CaSn₃I₈ [No. 166] was studied in r2SCAN+rVV10, where its volume of the unit cell (hexagonal axes) equals 1461 Å³ and its number of formula units Z equals 3.
Within DFT (PBEsol), Ca₂RuAu₃O₆ [No. 12] (remark: doubtful) is found to have a volume of the unit cell (24 atoms) of 348.7 Å³ and a volume per atom of 14.53 Å³.
Within MS-PBEl, Al₃PBi₂ [No. 123] is found to have a volume of the unit cell of 127.8 Å³, a number of formula units Z of 1 and a volume per atom of 21.30 Å³.
Within r2SCAN meta-GGA, Hf₂GaAl₃ [No. 166] is found to have a volume of the unit cell (hexagonal axes) of 303.8 Å³ and a number of formula units Z of 3.
Within rev-vdW-DF2, PtSSe [No. 156] is found to have a volume of the unit cell of 231.9 Å³ and a number of atoms in the cell of 12.
Within rev-vdW-DF2, CeSn₃ [No. 221] is found to have a volume of the unit cell (4 atoms) of 103.8 Å³.
Within PET-MAD-S 1.6 (machine-learned potential), TiNbSi₄ [No. 22] is found to have a volume of the unit cell of 341.0 Å³ and a number of formula units Z of 4.
double perovskite barium gadolinium niobate [No. 87] was studied in BLYP, where its volume of the unit cell (20 atoms) equals 323.0 Å³.
TaRh₂B₄ [No. 71] was studied in HSE06 hybrid DFT, where its volume of the unit cell (14 atoms) equals 131.0 Å³ and its volume per atom equals 9.355 Å³.
Within DFT (PBEsol), CaSn2 [Cmcm] is found to have a volume of the unit cell (Z = 4) of 318.3 Å³.
YRh2Ge2 [I4/mmm] was studied in DFT (PBEsol), where its volume of the unit cell (10 atoms) equals 170.7 Å³.
SrNiZn₂ [No. 63] was studied in r2SCAN meta-GGA, where its volume of the unit cell (Z = 4) equals 320.2 Å³ and its volume per atom equals 20.01 Å³.
Within r2SCAN meta-GGA, ZrTiC₂ [No. 166] is found to have a volume of the unit cell (hexagonal axes, 12 atoms) of 139.4 Å³.
Within DFT-LDA, Sc₃Hf₄NbN₈ [No. 123] is found to have a volume of the unit cell of 174.1 Å³ and a number of atoms in the cell of 16.
Cu2ZnSnSe4 [I-42m] was studied in r2SCAN meta-GGA, where its volume of the unit cell (Z = 2) equals 369.6 Å³.
Within r2SCAN meta-GGA, HfZrNi₂ [No. 51] is found to have a volume of the unit cell of 130.1 Å³ and a number of atoms in the cell of 8.
Hf₂Zr₃Ga₃ [No. 193] was studied in r2SCAN meta-GGA, where its volume of the unit cell (Z = 2) equals 321.1 Å³.
Within SOGGA11, CuIn₃P₂S₂ [No. 115] is found to have a volume of the unit cell of 191.5 Å³ and a number of formula units Z of 1.
GaAlSe3 [C2/m] was studied in r2SCAN+D3(BJ), where its volume of the unit cell (Z = 4) equals 489.0 Å³.
BAl₆N₆As [No. 160] was studied in HSE06 hybrid DFT, where its volume of the unit cell (hexagonal axes, Z = 3) equals 472.8 Å³.
Within MACE-MPA-0 (machine-learned potential), WNb [Cmmm] is found to have a volume of the unit cell (4 atoms) of 68.02 Å³.
MgAg₁₂Zn₆ [No. 148] was studied in r2SCAN meta-GGA, where its volume of the unit cell (hexagonal axes) equals 927.4 Å³, its number of formula units Z equals 3 and its volume per atom equals 16.27 Å³.
boron sulfide (B₂S₃) [No. 40] was studied in optB86b-vdW, where its volume of the unit cell (Z = 8) equals 825.2 Å³.
GaAlSb₂ [No. 8] was studied in MACE-MPA-0 (machine-learned potential), where its volume of the unit cell (24 atoms) equals 715.3 Å³.
Within DFT (PBE), Sn₂CSi₅ [No. 35] is found to have a volume of the unit cell (16 atoms) of 332.9 Å³ and a volume per atom of 20.80 Å³.
TaNbW₆ [No. 65] was studied in DFT (PBEsol), where its volume of the unit cell equals 257.1 Å³ and its number of formula units Z equals 2.
Within PBE+U, SrCr₇O₁₂ [No. 204] is found to have a volume of the unit cell of 422.8 Å³ and a number of formula units Z of 2.
Within BEEF-vdW, HfZrNb₄Al₈ [No. 123] is found to have a volume of the unit cell of 246.8 Å³ and a number of formula units Z of 1.
Within r2SCAN+U+rVV10, SnMo₂O₆ [No. 14] is found to have a volume of the unit cell (Z = 8) of 839.5 Å³ and a volume per atom of 11.66 Å³.
Within r2SCAN+rVV10, Sc₄SbTe₃ [No. 194] is found to have a volume of the unit cell of 405.3 Å³, a number of atoms in the cell of 16 and a volume per atom of 25.33 Å³.
Within PET-OMat-S (machine-learned potential), GeSi₂N₄ [No. 6] is found to have a volume of the unit cell (Z = 2) of 157.8 Å³.
Within r2SCAN meta-GGA, ilmenite-type lithium tantalate is found to have a volume of the unit cell (hexagonal axes, Z = 6) of 335.1 Å³ and a volume per atom of 11.17 Å³.